Formula & Symmetry & Method & Result \\
\hline
Ba$_{4}$Fe$_{3}$O$_{10}$ & I4/mmm & r²SCAN+U & hull distance 24 meV/atom; density of states at the Fermi energy 0.12 per eV per atom; bare electronic specific heat coefficient γ 4.9 mJ/(mol K²); volumetric mass density 6.34 g/cc \\
Ba3CuAg & C2/m & r²SCAN+rVV10 & hull distance 30 meV/atom; atomisation energy per atom 2.87 eV atom⁻¹; density of states at the Fermi energy 0.81 per eV per atom; bare electronic specific heat coefficient γ 9.50 mJ/(mol K²); volumetric mass density 4.73 g/cc \\
MnIF2 & C2/m & r²SCAN+U+rVV10 & hull distance 158 meV/atom; density of states at the Fermi energy 0.17 per eV per atom; bare electronic specific heat coefficient γ 1.60 mJ/(mol K²); volumetric mass density 4.79 g/cc; spin-orbit-corrected formation energy per atom -2.054 eV atom⁻¹ \\
La$_{2}$Rh$_{3}$PdSn$_{2}$ & P3m1 & r2SCAN & hull distance 38 meV/atom; atomisation energy per atom 5.14 eV atom⁻¹; density of states at the Fermi energy 0.52 per eV per atom; bare electronic specific heat coefficient γ 9.68 mJ/(mol K²); volumetric mass density 9.01 g/cc; spin-orbit-corrected formation energy per atom -0.792 eV atom⁻¹ \\
Ba3Ce2PaP6 & C2/m & r²SCAN+rVV10 & hull distance 0.0 meV/atom; atomisation energy per atom 5.10 eV atom⁻¹; density of states at the Fermi energy 0.89 per eV per atom; bare electronic specific heat coefficient γ 25.2 mJ/(mol K²); volumetric mass density 5.34 g/cc; spin-orbit-corrected formation energy per atom -1.478 eV atom⁻¹ \\
Hf2FeAl3 & P63/mmc & r2SCAN & hull distance 0.0 meV/atom; atomisation energy per atom 5.16 eV atom⁻¹; density of states at the Fermi energy 0.55 per eV per atom; bare electronic specific heat coefficient γ 7.74 mJ/(mol K²); volumetric mass density 8.32 g/cc; spin-orbit-corrected formation energy per atom -0.468 eV atom⁻¹ \\
FeCoP & Pnma & r2SCAN & hull distance 0.0 meV/atom; atomisation energy per atom 4.69 eV atom⁻¹; density of states at the Fermi energy 0.25 per eV per atom; bare electronic specific heat coefficient γ 1.77 mJ/(mol K²); volumetric mass density 7.50 g/cc \\
MnNi$_{4}$Si & C2/m & r2SCAN & hull distance 82 meV/atom; atomisation energy per atom 4.73 eV atom⁻¹; density of states at the Fermi energy 0.48 per eV per atom; bare electronic specific heat coefficient γ 6.84 mJ/(mol K²); volumetric mass density 8.05 g/cc \\
Ba$_{3}$Mg$_{9}$Ag$_{2}$ & Immm & r2SCAN & hull distance 95 meV/atom; atomisation energy per atom 1.99 eV atom⁻¹; density of states at the Fermi energy 0.65 per eV per atom; bare electronic specific heat coefficient γ 21.3 mJ/(mol K²); volumetric mass density 3.37 g/cc \\
Ti$_{3}$Zn$_{3}$N & Fd$\bar{3}$m & r2SCAN & hull distance 0.0 meV/atom; atomisation energy per atom 4.13 eV atom⁻¹; density of states at the Fermi energy 0.60 per eV per atom; bare electronic specific heat coefficient γ 9.94 mJ/(mol K²); volumetric mass density 6.34 g/cc \\
La$_{8}$CN$_{3}$ & C2/m & r²SCAN+rVV10 & hull distance 17 meV/atom; atomisation energy per atom 5.51 eV atom⁻¹; density of states at the Fermi energy 0.49 per eV per atom; bare electronic specific heat coefficient γ 13.9 mJ/(mol K²); volumetric mass density 6.12 g/cc \\
ordered AgIn$_{0.5}$Ga$_{0.5}$ & R3m & r2SCAN & hull distance 91 meV/atom; atomisation energy per atom 2.70 eV atom⁻¹; density of states at the Fermi energy 0.33 per eV per atom; bare electronic specific heat coefficient γ 1.56 mJ/(mol K²); volumetric mass density 8.79 g/cc \\
BaPd$_{5}$As$_{2}$ & Immm & r2SCAN & hull distance 27 meV/atom; atomisation energy per atom 4.15 eV atom⁻¹; density of states at the Fermi energy 0.66 per eV per atom; bare electronic specific heat coefficient γ 12.56 mJ/(mol K²); volumetric mass density 8.98 g/cc \\
NbNi12Ge3 & P4/mmm & r2SCAN & hull distance 5 meV/atom; atomisation energy per atom 4.87 eV atom⁻¹; density of states at the Fermi energy 0.22 per eV per atom; bare electronic specific heat coefficient γ 8.5 mJ/(mol K²); volumetric mass density 9.33 g/cc \\
La$_{5}$Ag$_{2}$Si$_{2}$ & Cmce & r2SCAN & hull distance 43 meV/atom; atomisation energy per atom 4.33 eV atom⁻¹; density of states at the Fermi energy 1.00 per eV per atom; bare electronic specific heat coefficient γ 21.15 mJ/(mol K²); volumetric mass density 6.19 g/cc \\
LaAuAl$_{4}$Ge$_{2}$ & R$\bar{3}$m & r2SCAN & hull distance 0.0 meV/atom; atomisation energy per atom 4.23 eV atom⁻¹; density of states at the Fermi energy 0.20 per eV per atom; bare electronic specific heat coefficient γ 3.84 mJ/(mol K²); volumetric mass density 5.87 g/cc; spin-orbit-corrected formation energy per atom -0.566 eV atom⁻¹ \\